DFT results

compound  symmetry  system  functional  result
Zr3Zn2O  P4_132  -  r2SCAN meta-GGA  electrons per atom (filled shells, Zr 4d) 3.2; band centre from the Fermi level (filled shells, Zr 4d) -1.78 eV; electrons per atom (filled shells, Zn 3d) 9.9; band centre from the Fermi level (filled shells, Zn 3d) -7.07 eV; electrons per atom (filled shells, O 2p) 4.8; band centre from the Fermi level (filled shells, O 2p) -6.76 eV
ordered Y3SiSe0.5S1.5  C2/m  -  r2SCAN meta-GGA  colour CIELAB (L*) 63; colour CIELAB (a*) 3; colour CIELAB (b*) 1; colour CIELAB (C*) 3
Ba2TiSeS3  Immm  -  r2SCAN+rVV10  mean Bader charge (Ba) 1.49 e; mean Bader charge (Ti) 1.84 e; mean Bader charge (Se) -1.08 e; mean Bader charge (S) -1.25 e
Hf3PtS4Te4  P2/m  point defect S(i)×, 24-atom supercell  HSE12  density of states within about 0.4 eV of the Fermi level 0.158 states/eV per atom